Computed values

Within r2SCAN with HSE06 band edges, a Li-for-Ca substitution in triclinic NaCa2Si3O8(OH) in P-1 (site 2i at 0.36 0.42 0.15) (remark: further charges may be stable) is found to have a spectral width of the emission at T = 300 K (e⁻ capture, initial q = 0) of 0.84 eV.
Electrons in NaSrAs in P-62m was studied in HSE06 + spin-orbit coupling, where its (PF/τ)_max (300 K) equals 1.9 ×10¹⁰ W/(m K² s), its (PF/τ)_max (600 K) equals 7.3 ×10¹⁰ W/(m K² s) and its (PF/τ)_max (900 K) equals 16 ×10¹⁰ W/(m K² s).